DFT results

With PET-OMat-S (machine-learned potential), we obtain for Li2BaSi4 [Ima2, no. 46] a cell volume V (56 atoms) of 1321 Å³ and a volume per atom of 23.59 Å³.
With WC, we obtain for CaScAs [P4/nmm, no. 129] a cell volume V (6 atoms) of 137.4 Å³ and a volume per atom of 22.90 Å³.
With DFT (PBEsol), we obtain for V5MoSi2 [P-4m2, no. 115] a cell volume V (8 atoms) of 102.9 Å³ and a volume per atom of 12.86 Å³.
Calculations on AgCuAl2O4 [P-6m2] with r²SCAN+rVV10 yield a cell volume V (8 atoms) of 82.96 Å³.
With DFT (LDA), we obtain for ordered Sc0.25In0.75N [P-43m, no. 215] a cell volume V of 117.4 Å³ and a number of atoms in the cell of 8.
Calculations on β-HgS [F-43m] with r²SCAN+rVV10 yield a cell volume V of 204.8 Å³, a number of atoms in the cell of 8 and a volume per atom of 25.60 Å³.
Calculations on ScTi4N5 [Immm, no. 71] with DFT (r2SCAN) yield a cell volume V of 196.0 Å³ and a number of formula units Z of 2.
With DFT (r2SCAN), we obtain for La2AcPuO8 [P2/m] a cell volume V of 182.5 Å³ and a number of atoms in the cell of 12.
With DFT (r2SCAN), we obtain for Ga2CS [I-42d, no. 122] a cell volume V (16 atoms) of 252.3 Å³ and a volume per atom of 15.77 Å³.
Calculations on La3MnBi5 [P63/mcm] with DFT (r2SCAN) yield a cell volume V (Z = 2) of 546.1 Å³ and a volume per atom of 30.34 Å³.
Calculations on BaSrHfZrO6 [Pmmm, no. 47] with MACE-MPA-0 (machine-learned potential) yield a cell volume V of 148.1 Å³ and a number of formula units Z of 1.
With DFT (LDA), we obtain for half-Heusler TiNiGe a cell volume V of 169.8 Å³, a number of atoms in the cell of 12 and a volume per atom of 14.15 Å³.